First-principles data

With SevenNet-l3i5+D3(BJ) (machine-learned potential), we obtain for HfP2O6F2 [P-3m1] a unit cell volume (11 atoms) of 154.8 Å³ and a volume per atom of 14.07 Å³. Calculations on Na3Li3As2 [P-3m1] with r²SCAN yield a unit cell volume of 321.4 Å³, a number of atoms in the cell of 16 and a volume per atom of 20.09 Å³. Calculations on AgCuHgSnS4 [I-4, No. 82] with r²SCAN yield a unit cell volume (Z = 2) of 366.7 Å³ and a volume per atom of 22.92 Å³. Calculations on KCuCrSe3 [P21/m, No. 11] with r²SCAN yield a unit cell volume of 278.5 Å³, a number of formula units Z of 2 and a volume per atom of 23.21 Å³. Calculations on MgZn5SSe5 [Pm] with MACE-MPA-0+D3(BJ) (machine-learned potential) yield a unit cell volume (12 atoms) of 273.1 Å³ and a volume per atom of 22.76 Å³. Calculations on MoS2Cl3 [Immm, No. 71] with PBE yield a unit cell volume of 612.0 Å³ and a number of atoms in the cell of 24. With r2SCAN+rVV10, we obtain for Na2TlBr5 [Cmcm] a unit cell volume (32 atoms) of 1067 Å³. With PET-MAD-S 1.6 (machine-learned potential), we obtain for GaInN2 [R-3m] a unit cell volume (hexagonal axes) of 131.8 Å³ and a number of formula units Z of 3. Calculations on B2 TiOs with OFR2 yield a unit cell volume of 28.88 Å³ and a number of formula units Z of 1. Calculations on Cu3GeO4 [Cm] with rev-vdW-DF2 yield a unit cell volume of 179.2 Å³, a number of formula units Z of 2 and a volume per atom of 11.20 Å³. With PET-OMat-S (machine-learned potential), we obtain for MnAgZn [P4/nmm, No. 129] a unit cell volume of 88.28 Å³, a number of atoms in the cell of 6 and a volume per atom of 14.71 Å³. Calculations on GaAl2B2P4N [Imm2, No. 44] with r²SCAN yield a unit cell volume of 295.1 Å³ and a number of atoms in the cell of 20. Calculations on TiCl3 [C2] with r2SCAN+U+rVV10 yield a unit cell volume (16 atoms) of 372.2 Å³ and a volume per atom of 23.26 Å³. Calculations on LiTaIrAl [F-43m, No. 216] with PBE yield a unit cell volume (16 atoms) of 233.9 Å³ and a volume per atom of 14.62 Å³. Calculations on bismuth sulfide [R-3m, No. 166] with LDA yield a unit cell volume (hexagonal axes) of 366.2 Å³ and a number of atoms in the cell of 15. Calculations on h-LuFeO3 [P63cm, No. 185] with CHGNet 0.3.0 (machine-learned potential) yield a unit cell volume of 368.7 Å³ and a number of atoms in the cell of 30. With r²SCAN, we obtain for AlTi2O5 [Cmcm] a unit cell volume (32 atoms) of 346.9 Å³. Calculations on FeAlB [Cmcm, No. 63] with r²SCAN yield a unit cell volume of 120.6 Å³ and a number of formula units Z of 4. With PBEsol, we obtain for IrTe2 [P-3m1] a unit cell volume (3 atoms) of 71.51 Å³. With PBEsol, we obtain for Fe2PtNi5 [P4/mmm] a unit cell volume of 90.31 Å³, a number of formula units Z of 1 and a volume per atom of 11.29 Å³. Calculations on zinc-blende aluminum phosphide with LDA yield a unit cell volume (8 atoms) of 161.5 Å³. With PET-OMat-S (machine-learned potential), we obtain for Sr2AgAuO4 [C2/m, No. 12] a unit cell volume of 259.3 Å³ and a number of formula units Z of 2. With PET-OMAD-S (machine-learned potential), we obtain for ZrTiC [R3m, No. 160] a unit cell volume (hexagonal axes) of 133.7 Å³, a number of atoms in the cell of 9 and a volume per atom of 14.85 Å³. Calculations on Ag2SnSTeSe [Cc] with optPBE-vdW yield a unit cell volume of 708.9 Å³ and a number of atoms in the cell of 24.